Computed values

Cr-Ir compound CrIr<sub>3</sub> in Pmmn, #59; r²SCAN; energy above hull: 66 meV/atom; cohesive energy: 6.40 eV/atom; states at Fermi level: 0.89 per eV per atom; unenhanced Sommerfeld coefficient: 8.40 mJ/(mol K²); density: 18.99 g/cm³; formation energy with spin-orbit coupling: -0.187 eV/atom
La-Ir-Pt-Zn compound La<sub>2</sub>IrPtZn<sub>4</sub> in Amm2, #38; r²SCAN; energy above hull: 15 meV/atom; cohesive energy: 3.98 eV/atom; states at Fermi level: 0.45 per eV per atom; unenhanced Sommerfeld coefficient: 8.40 mJ/(mol K²); density: 9.61 g/cm³; formation energy with spin-orbit coupling: -0.649 eV/atom
Pu<sub>3</sub>Br<sub>7</sub>F in Cm, #8; r2SCAN+rVV10; energy above hull: 116 meV/atom; cohesive energy: 4.13 eV/atom; states at Fermi level: 0.72 per eV per atom; unenhanced Sommerfeld coefficient: 18.8 mJ/(mol K²); density: 5.77 g/cm³
Sc3RuIn3Si2 in P-62m; r²SCAN; energy above hull: 153 meV/atom; cohesive energy: 4.42 eV/atom; states at Fermi level: 0.31 per eV per atom; unenhanced Sommerfeld coefficient: 6.57 mJ/(mol K²); density: 6.01 g/cm³
Rh-Pd-Bi compound RhPd<sub>15</sub>Bi<sub>4</sub> in P4/mmm, #123; r²SCAN; energy above hull: 49 meV/atom; cohesive energy: 3.96 eV/atom; states at Fermi level: 0.52 per eV per atom; unenhanced Sommerfeld coefficient: 24.6 mJ/(mol K²); density: 12.57 g/cm³; formation energy with spin-orbit coupling: -0.115 eV/atom
Sc<sub>6</sub>AlAs<sub>2</sub>Se<sub>3</sub> in C2/m, #12; r²SCAN; energy above hull: 78 meV/atom; cohesive energy: 4.91 eV/atom; states at Fermi level: 0.30 per eV per atom; unenhanced Sommerfeld coefficient: 8.5 mJ/(mol K²); density: 4.54 g/cm³
Mg-Ni-Cu compound MgNiCu in Imma, #74; r²SCAN; energy above hull: 14 meV/atom; cohesive energy: 3.55 eV/atom; states at Fermi level: 0.53 per eV per atom; unenhanced Sommerfeld coefficient: 3.72 mJ/(mol K²); density: 6.06 g/cm³
VCoPd6 in P4/mmm; r²SCAN; energy above hull: 31 meV/atom; cohesive energy: 4.40 eV/atom; states at Fermi level: 1.02 per eV per atom; unenhanced Sommerfeld coefficient: 19.28 mJ/(mol K²); density: 10.8 g/cm³